crystal  space group  theory  result
YCrF7  P21/c  r²SCAN+U  nearest neighbours (Cr–F) 1.80 Å; nearest neighbours (Y–F) 2.16 Å
Cs6AgO2  C2/m  r²SCAN+rVV10  nearest neighbours (Cs–O) 2.67 Å; nearest neighbours (Cs–Ag) 3.71 Å
SrMg2Ni9  R-3m  r2SCAN meta-GGA  nearest neighbours (Ni–Ni) 2.38 Å; nearest neighbours (Mg–Ni) 2.80 Å; nearest neighbours (Sr–Ni) 2.82 Å
La4Zn2Ga  R-3m  r2SCAN meta-GGA  nearest neighbours (La–Zn) 3.15 Å; nearest neighbours (La–Ga) 3.26 Å
GaBaRbF6  P-31c, No. 163  r2SCAN meta-GGA  nearest neighbours (Ga–F) 1.90 Å; nearest neighbours (Ba–F) 2.67 Å; nearest neighbours (Rb–F) 2.73 Å
Np3TlCs4O12  Im-3m, No. 229  r2SCAN meta-GGA  nearest neighbours (Np–O) 1.84 Å; nearest neighbours (Tl–O) 2.65 Å; nearest neighbours (Cs–O) 3.17 Å
Rb5Se3  I4/m, No. 87  r²SCAN+rVV10  nearest neighbours (Se–Se) 2.42 Å; nearest neighbours (Rb–Rb) 3.15 Å; nearest neighbours (Rb–Se) 3.34 Å
GdSeAt  Pmmn  r²SCAN+rVV10  nearest neighbours (Gd–Se) 2.86 Å; nearest neighbours (Gd–At) 3.15 Å